Task: estimate the the study of a defect (r2SCAN, against HSE06's band edges) result for a vacancy on the Br sublattice in K₃Br₂Cl (I4/mmm).
Answer: defect's formation energy in mid-gap, under the growth that favours it -1.09 eV

Task: estimate the the study of a defect (r2SCAN, against HSE06's band edges) result for a Tl-on-Pb substitution in Pb₂PdF₆ (C2/m).
Answer: defect's formation energy in mid-gap, under the growth that favours it 0.05 eV

Task: estimate the the study of a defect (r2SCAN, against HSE06's band edges) result for N on O's site in Rb4PbU3O12 (Im-3m).
Answer: defect's formation energy in mid-gap, under the growth that favours it 3.45 eV

Q: What does the study of a defect (r2SCAN, against HSE06's band edges) give for an As-on-Se substitution in NaAlSe₂ (I4/mcm)?
A: The defect's formation energy in mid-gap, under the growth that favours it is 1.07 eV.